DFT results

Q: What does DFT-r2SCAN give for Na4PbS4 (sodium lead sulfide) in P-42_1c?
A: The 6s orbital population per Pb atom (occupied states) is 1.4, the barycentre of the filled part of the Pb 6s band referenced to the valence band edge Ev is -8.24 eV, the 6p orbital population per Pb atom (occupied states) is 1.9, the 3p orbital population per S atom (occupied states) is 5.0 and the barycentre of the filled part of the S 3p band referenced to the valence band edge Ev is -1.23 eV.

Q: What does DFT-r2SCAN give for Sr2CoZnO2S2 in P3m1?
A: The largest atomic spin magnetic moment is 2.488 μ_B and the median of the energy distribution of optical transitions is 6.854 eV.

Q: What does BLYP give for LiFeF6 in P312?
A: The net magnetization is 0.4 μ_B/atom.

Task: estimate the DFT-r2SCAN result for a (100) slab of half-Heusler TiNiSn in F-43m (TiSn termination above Ni, from the bulk band edges).
Answer: VBM depth below vacuum 4.6 eV